DFT results

Crystal & Space group & Case & Method & Remark & Result & experimental value \\
\hline
La16Al7N12 & P-3m1, No. 164 & - & DFT-LDA & - & density 6.30 g/cm³; E_hull (compound itself excluded from the hull) 77 meV per atom; electronic density of states at the Fermi level N(E_F) 0.38 per eV per atom & - \\
PbS3 & P2_1/m, No. 11 & - & r²SCAN+rVV10 & - & density 4.95 g/cm³; E_hull (compound itself excluded from the hull) 84 meV per atom; cohesion energy 3.33 eV atom⁻¹ & - \\
Mo2TeSe3 & P3m1, No. 156 & - & r²SCAN+D4 & - & density 7.02 g/cm³; E_hull (compound itself excluded from the hull) 20 meV per atom & - \\
amorphous Ti83Zr17 oxide & - & - & r²SCAN+rVV10 & a learned potential made the glass & density 4.31 g/cm³ & - \\
amorphous La0.36Si0.36Mg0.22Ti0.06O1.1N0.33 & - & - & a learned potential & - & density 4.447 g/cm³; atomic number density 71.966 atoms/nm³; mean coordination number (CN) of cations 5.383 & - \\
CaAl2Sb2 & R-3m, No. 166 & - & r²SCAN+rVV10 & - & density 3.98 g/cm³; E_hull (compound itself excluded from the hull) 47 meV per atom; cohesion energy 3.58 eV atom⁻¹ & - \\
Co2Cr3O12 & P2_13, No. 198 & - & r²SCAN & - & density 3.26 g/cm³; E_hull (compound itself excluded from the hull) 19 meV per atom; cohesion energy 4.74 eV atom⁻¹ & - \\
Mg2Zn3 & R-3m, No. 166 & - & r²SCAN & - & density 4.89 g/cm³; E_hull (compound itself excluded from the hull) 12 meV per atom; cohesion energy 1.70 eV atom⁻¹; electronic density of states at the Fermi level N(E_F) 0.27 per eV per atom & - \\
Ni2GeS4 & Fd-3m, No. 227 & +3% biaxial strain in the (001) plane & r²SCAN & - & density 4.472 g/cm³; ⟨d_NN⟩ 2.290 Å; shortest bond length from S to its first coordination sphere 2.281 Å; maximum first-shell S–neighbour separation r_max 2.367 Å; relative change in the (001) interplanar spacing -4.511 % & - \\
Cr7Se8 & C2/m & - & r²SCAN & - & density 5.61 g/cm³; E_hull (compound itself excluded from the hull) 9 meV per atom; cohesion energy 3.74 eV atom⁻¹; electronic density of states at the Fermi level N(E_F) 0.36 per eV per atom & density = 5.91 g/cm³ (monoclinic, X-ray density, X-ray diffraction) \\
plutonium tribromide (PuBr3) & P6_3/m, No. 176 & - & GGA-PBEsol & - & density 7.149 g/cm³; ⟨d_NN⟩ 2.975 Å; unit cell dimension a 7.794 Å; c-axis lattice parameter 4.271 Å; mean Br-site bond distance (CN = 3) 3.010 Å & PuBr3 (PuBr3 type, Cmcm): density = 6.69 g/cm³ \\
HfNi4As4 & P21/m & - & r²SCAN+rVV10 & - & density 9.05 g/cm³; E_hull (compound itself excluded from the hull) 118 meV per atom; cohesion energy 4.69 eV atom⁻¹; electronic density of states at the Fermi level N(E_F) 0.46 per eV per atom & - \\
MgIr2Se6 & Cmmm & - & r²SCAN & - & density 7.431 g/cm³; ⟨d_NN⟩ 2.477 Å; unit cell dimension a 8.159 Å; lattice constant b 8.292 Å; c-axis lattice parameter 11.66 Å; mean Se-site bond distance (CN = 3) 2.515 Å & - \\
Y2IrGa3 & P63/mmc & - & r²SCAN & - & density 8.10 g/cm³; E_hull (compound itself excluded from the hull) 4 meV per atom; cohesion energy 4.84 eV atom⁻¹; electronic density of states at the Fermi level N(E_F) 0.30 per eV per atom & - \\
MnFeIn2O6 & Pnma, No. 62 & - & r²SCAN+U & - & density 6.18 g/cm³; E_hull (compound itself excluded from the hull) -1 meV per atom & - \\
amorphous ZrO2-doped Al2O3 (9.5 mol% ZrO2) & - & - & r²SCAN+rVV10 & a learned potential made the glass & density 3.320 g/cm³; Young's modulus (Y) 167.389 GPa; cation coordination number (mean) 4.675; average nearest-neighbor bond length 1.833 Å; ΔE_form -3.247 eV atom⁻¹ & - \\
SrCo4(TeO3)4Cl2 & C2/c & - & r²SCAN+U+rVV10 & - & density 4.98 g/cm³; E_hull (compound itself excluded from the hull) 20 meV per atom & - \\
MgZnSe2 & Pmc2_1, No. 26 & - & r²SCAN+rVV10 & - & density 4.25 g/cm³; E_hull (compound itself excluded from the hull) 23 meV per atom; cohesion energy 3.35 eV atom⁻¹ & - \\
Zr2GeO6 & C2/c, No. 15 & - & r²SCAN & - & density 5.92 g/cm³; E_hull (compound itself excluded from the hull) 32 meV per atom; cohesion energy 6.67 eV atom⁻¹ & - \\
BaMoF6 & R-3, No. 148 & - & r²SCAN+U & - & density 4.07 g/cm³ & - \\
full-Heusler Rh2MnPb & - & - & r²SCAN & - & density 12.10 g/cm³; E_hull (compound itself excluded from the hull) 4 meV per atom; cohesion energy 4.52 eV atom⁻¹; electronic density of states at the Fermi level N(E_F) 0.32 per eV per atom & - \\
MnGeSe3 & Cmcm, No. 63 & - & GGA-PBEsol & - & density 6.032 g/cm³; ⟨d_NN⟩ 2.546 Å; unit cell dimension a 3.422 Å; lattice constant b 11.84 Å; c-axis lattice parameter 9.901 Å; average distance from the Se site to its first coordination shell 2.603 Å & - \\
ZnCd5O6 & P31m & - & r²SCAN & - & density 6.490 g/cm³; ⟨d_NN⟩ 2.098 Å; unit cell dimension a 6.177 Å; c-axis lattice parameter 5.601 Å; Zn–neighbour distance averaged over the 4 closest atoms 1.979 Å; Cd–neighbour distance averaged over the 4 closest atoms 2.197 Å & - \\
Ti15SiO32 & P1, No. 1 & - & r²SCAN+U & - & density 3.86 g/cm³; E_hull (compound itself excluded from the hull) 22 meV per atom & - \\
Au2AlGaS4 & I-4, No. 82 & - & r²SCAN & - & density 6.123 g/cm³; ⟨d_NN⟩ 2.331 Å; unit cell dimension a 5.637 Å; c-axis lattice parameter 10.56 Å; mean Au-site bond distance (CN = 4) 2.514 Å & - \\
BiCu4O3 & P-1 & no spin & r²SCAN+rVV10 & - & density 8.07 g/cm³; cohesion energy 4.10 eV atom⁻¹; electronic density of states at the Fermi level N(E_F) 0.056 per eV per atom & - \\
VS & Pnma & - & GGA-PBEsol & - & density 5.30 g/cm³; electronic density of states at the Fermi level N(E_F) 0.93 per eV per atom & VS (hexagonal, P63/mmc): density = 4.89 g/cm³ (theoretical density) \\
amorphous Ta2O5-HfO2-Al2O3-TiO2 (molar ratio 43.4:35.7:11.6:9.3) & - & - & r²SCAN+rVV10 & a learned potential made the glass & density 7.325 g/cm³; Young's modulus (Y) 109.465 GPa; cation coordination number (mean) 5.645; average nearest-neighbor bond length 1.981 Å; ΔE_form -3.208 eV atom⁻¹ & - \\
ZnSnO & P3m1, No. 156 & - & r²SCAN+rVV10 & - & density 6.63 g/cm³; E_hull (compound itself excluded from the hull) 85 meV per atom; cohesion energy 3.69 eV atom⁻¹; electronic density of states at the Fermi level N(E_F) 0.15 per eV per atom & - \\
VTi3C2Si2 & Pmm2, No. 25 & - & r²SCAN & - & density 4.315 g/cm³; ⟨d_NN⟩ 2.194 Å; unit cell dimension a 2.978 Å; lattice constant b 5.609 Å; c-axis lattice parameter 6.329 Å; mean V-site bond distance (CN = 2) 2.036 Å & - \\
YNi2C2 & P4/nmm & - & r²SCAN & - & density 6.47 g/cm³; E_hull (compound itself excluded from the hull) 224 meV per atom; cohesion energy 5.87 eV atom⁻¹; electronic density of states at the Fermi level N(E_F) 0.47 per eV per atom & - \\
Mn5Co24 & I-43m, No. 217 & - & r²SCAN & - & density 8.56 g/cm³; cohesion energy 4.50 eV atom⁻¹; electronic density of states at the Fermi level N(E_F) 0.77 per eV per atom & - \\